Calculated properties

When rhombohedral RbSmSe2(10-14) on cubic Mg2Si(110) is calculated with r2SCAN+rVV10, the work of separation is 0.80 J/m^2, the shortest interfacial contact distance is 2.72 angstrom and the interfacial dipole energy is -1.49 eV. When Imm2 Cu2SnTe3(010) on P-4m2 InGaSb2(112) [zincblende (110)] is calculated with r2SCAN+rVV10 (remark: this method failed a lab check: work of separation), the work of separation is 0.92 J/m^2. We ran r2SCAN+rVV10 on hexagonal Ti3AlC2(0001) on orthorhombic Al4CO4(110) (remark: this method failed a lab check: work of separation) and found that its work of separation is 1.79 J/m^2. When Fm-3m Pt(111) on Pnna SnWO4(010) is calculated with r2SCAN+rVV10 (remark: this method failed a lab check: work of separation), the work of separation is 1.46 J/m^2.